Computed values

An Al vacancy defect in Ca5Al2Sb6 (space group Pbam) was studied in r²SCAN+rVV10 with HSE06 band edges, where its transition level above valence band (+1/0) equals 0.56 eV and its transition level below conduction band (+1/0) equals 0.07 eV.

Within r²SCAN+rVV10 with HSE06 band edges, a S vacancy defect in ordered MgSe0.75S0.25 (space group Pmn21) (remark: further charges may be stable) is found to have a transition level above valence band (+2/0) of 1.97 eV and a transition level below conduction band (+2/0) of 1.89 eV.

Within r²SCAN with HSE06 band edges, an O-for-N substitution in Ba2Si5N8 (space group Pmn21) (site 2a at 0 0.8 0.84) is found to have a transition level above valence band (+1/0) of 3.94 eV and a transition level below conduction band (+1/0) of 0.19 eV.

Within hybrid DFT (HSE06), a B-for-Ge substitution in ordered Ge0.3125Si0.6875 (space group P1) (site 1a at 0 0 0) is found to have a transition level above valence band (0/-1) of 0.03 eV and a transition level below conduction band (0/-1) of 1.05 eV.

Within hybrid DFT (HSE06), Sb vacancy in Ga2SbSe4 (space group P4/nnc) is found to have a transition level above valence band (-1/-2) of 1.51 eV, a transition level below conduction band (-1/-2) of 0.97 eV, a transition level above valence band (-2/-3) of 1.85 eV and a transition level below conduction band (-2/-3) of 0.63 eV.

A Li vacancy defect in Cs2LiScCl6 (space group R-3m) was studied in hybrid DFT (HSE06) (remark: further charges may be stable), where its transition level above valence band (0/-1) equals 0.63 eV and its transition level below conduction band (0/-1) equals 4.78 eV.

A S-for-N substitution in Ba2VN3 (space group Cmce) (site 8f at 0 0.1 0.37) was studied in r²SCAN with HSE06 band edges (remark: further charges may be stable), where its transition level above valence band (+1/0) equals 1.99 eV and its transition level below conduction band (+1/0) equals 0.42 eV.

A Se-for-Sb substitution in half-Heusler HfCoSb (space group F-43m) was studied in r²SCAN with HSE06 band edges (remark: further charges may be stable), where its transition level above valence band (+1/0) equals 1.44 eV and its transition level below conduction band (+1/0) equals 0.03 eV.

A Sn-for-Bi substitution in Y3Au3Bi4 (space group I-43d) was studied in r²SCAN+rVV10 with HSE06 band edges, where its transition level above valence band (0/-1) equals 0.06 eV and its transition level below conduction band (0/-1) equals 0.69 eV.

A Ti-for-Ta substitution in BaTaF7 (space group Pa-3) was studied in hybrid DFT (HSE06), where its transition level above valence band (0/-1) equals 2.25 eV, its transition level below conduction band (0/-1) equals 5.82 eV, its transition level above valence band (-1/-2) equals 7.03 eV and its transition level below conduction band (-1/-2) equals 1.03 eV.

Within r²SCAN with HSE06 band edges, Se on the Cd site in ordered Cd0.2Zn0.8Se (space group R3m) is found to have a transition level above valence band (+2/+1) of 0.16 eV, a transition level below conduction band (+2/+1) of 1.74 eV, a transition level above valence band (+1/0) of 0.38 eV, a transition level below conduction band (+1/0) of 1.53 eV, a transition level above valence band (0/-2) of 1.54 eV and a transition level below conduction band (0/-2) of 0.36 eV.

Se on the Cd site in ordered CdSe0.2S0.8 (space group R3m) (site 3a at 0 0 0.8) was studied in hybrid DFT (HSE06) (remark: further charges may be stable), where its transition level above valence band (+2/+1) equals 0.03 eV, its transition level below conduction band (+2/+1) equals 1.68 eV, its transition level above valence band (+1/0) equals 0.31 eV, its transition level below conduction band (+1/0) equals 1.40 eV, its transition level above valence band (0/-1) equals 1.68 eV and its transition level below conduction band (0/-1) equals 0.04 eV.

A Bi vacancy defect in Bi14Mo5O36 (space group C2) (site 4c at 0.24 0.0 0.81) was studied in hybrid DFT (HSE06), where its transition level above valence band (+1/-3) equals 1.63 eV and its transition level below conduction band (+1/-3) equals 2.00 eV.

A Mo-for-Ta substitution in glassy O71.43Ta28.57 (mean over sites) was studied in DFT (r2SCAN) (remark: the same calculation in HSE06 failed its lab check; a learned potential made the glass), where its transition level above valence band (+1/0) equals 2.30 eV, its transition level above valence band (0/-1) equals 2.92 eV and its transition level above valence band (-1/-2) equals 3.53 eV.

Within r²SCAN+rVV10 with HSE06 band edges, a Ge vacancy defect in chalcopyrite MgGeSb2 (remark: further charges may be stable) is found to have a transition level above valence band (0/-2) of 0.65 eV and a transition level below conduction band (0/-2) of 0.35 eV.

Within hybrid DFT (HSE06), a Ca–Sn defect pair (Ca_Hf–Sn_Hf) in monoclinic hafnium oxide (remark: some electrons of Ca_Hf–Sn_Hf(-4) may be the host's own) is found to have a transition level above valence band (-2/-4) of 4.92 eV and a transition level below conduction band (-2/-4) of 0.77 eV.

Ti on Al's site in TlAlSiO4 (space group Pnma) was studied in DD-RSH-CAM (remark: further charges may be stable), where its transition level above valence band (+1/0) equals 4.57 eV.

Within DD-RSH-CAM, a Cl-for-O substitution in Ba2Si3O8 (dibarium trisilicate) (space group P21/c) (site 4e at 0.23 0.23 0.48) is found to have a transition level above valence band (+1/-1) of 6.60 eV and a transition level below conduction band (+1/-1) of 2.15 eV.

A native N interstitial in antiperovskite Mg3BiN was studied in r²SCAN with HSE06 band edges, where its transition level above valence band (0/-1) equals 0.47 eV and its transition level below conduction band (0/-1) equals 0.79 eV.

Within r²SCAN with HSE06 band edges, a native Sc interstitial in ScNbO4 (scandium niobate) (space group Pnc2) (remark: further charges may be stable) is found to have a transition level above valence band (+3/+2) of 3.81 eV and a transition level below conduction band (+3/+2) of 1.11 eV.

Within DD-RSH-CAM, the H interstitial in Cs2UO2(P2O7) (space group Pmmn) is found to have a transition level above valence band (+1/0) of 4.44 eV, a transition level below conduction band (+1/0) of 3.29 eV, a transition level above valence band (0/-1) of 7.71 eV and a transition level below conduction band (0/-1) of 0.03 eV.

Within PBE0, an Al–Be defect pair (Al_Ga–Be_Ga) in beta-gallium oxide is found to have a transition level above valence band (+1/0) of 0.96 eV and a transition level above valence band (0/-1) of 1.60 eV.

Within hybrid DFT (HSE06), a Sc vacancy defect in AgScP2S6 (space group P-31c) (remark: further charges may be stable) is found to have a transition level above valence band (0/-1) of 0.78 eV, a transition level below conduction band (0/-1) of 2.18 eV, a transition level above valence band (-2/-3) of 1.96 eV and a transition level below conduction band (-2/-3) of 1.00 eV.

A Nb-for-Mo substitution in 2H-molybdenum diselenide was studied in r²SCAN+rVV10 with HSE06 band edges, where its transition level above valence band (0/-1) equals 0.08 eV and its transition level below conduction band (0/-1) equals 1.31 eV.